Simulation summary

Q: What does r2SCAN+SOC give for tetragonal K4Mg4As2BiSb [No. 107]?
A: The unit cell volume is 713.1 Å³ and the number of formula units Z is 2.